| Formula | Symmetry | Theory | Remark | Result |
|---|---|---|---|---|
| cubic perovskite CaRbH3 | - | PBE | - | unit cell volume (5 atoms) 93.55 Å³ |
| BaYFe2O5 | P4/mmm | HSE12s | not the ground state | unit cell volume (9 atoms) 113.9 Å³; volume per atom 12.65 Å³ |
| monoclinic Ta4N | P2/m | r2SCAN | - | unit cell volume 77.20 Å³; number of atoms in the cell 5 |
| monoclinic Al5NiRu4 | C2/m | HSE06 | - | unit cell volume (20 atoms) 257.0 Å³ |
| TaTiHf4Nb2Si8 | Cmmm | r2SCAN | - | unit cell volume (Z = 2) 523.0 Å³ |
| orthorhombic CuAgSc2 | Cmcm | r2SCAN | - | unit cell volume (Z = 4) 296.9 Å³; volume per atom 18.56 Å³ |
| V2FePd5 | I4/mmm | HSEsol | doubtful: the run may have ended in a false, metastable or unconverged electronic or spin state | unit cell volume 219.6 Å³; number of formula units Z 2 |
| tetragonal In2GeTe | P-4m2 | r2SCAN+rVV10 | - | unit cell volume (Z = 1) 128.7 Å³ |